- Na$_{10}$SrSn$_{12}$ in I-43m, at 300 K: DFT-r2SCAN heat-carrier mean free path (median) 27 nm, v$_{median}$ of heat-carrying phonons 1.4 km/s, thermal-conductivity-weighted median phonon lifetime 19 ps
- film of 4H SiC (11-20) on orthorhombic Ta$_{3}$N$_{5}$ (110): r²SCAN+rVV10 work of separation (WoS) 2.23 J/m2, shortest interatomic distance across the interface 1.77 Å, interface dipole potential 1.23 eV